- MgZr5Ru6 (Immm): r2SCAN interband ε2 at 0.5 eV 28, interband ε2 at 0.75 eV 22, interband ε2 at 1 eV 17, interband ε2 at 1.25 eV 18, interband ε2 at 1.5 eV 28, interband ε2 at 2 eV 20
- FePt8Cu2 (C2/m): r2SCAN resistivity–mean free path product along the worst axis 21.5 ×10⁻¹⁶ Ω m²